When orthorhombic ScAlN₂(110)/hexagonal Ru(10-11) is calculated with r²SCAN+rVV10 (remark: this method missed its lab check), the film ε_∞,zz (z along the surface normal) is 5.37.
We ran r²SCAN+rVV10 on trigonal GeO₂(10-10)/ML MoSe₂ (remark: this method missed its lab check) and found that its film ε_∞,zz (z along the surface normal) is 3.00.
We ran r²SCAN+rVV10 on tetragonal LaOBr(001)/hexagonal Ru(10-10) (remark: this method missed its lab check) and found that its film ε_∞,zz (z along the surface normal) is 4.27.
When Fm-3m CaF2(111) on Fm-3m Ag(111) is calculated with r²SCAN+rVV10 (remark: this method missed its lab check), the film ε_∞,zz (z along the surface normal) is 2.21.
When cubic SrF₂(111)/graphene is calculated with r²SCAN+rVV10 (remark: this method missed its lab check), the film ε_∞,zz (z along the surface normal) is 2.18.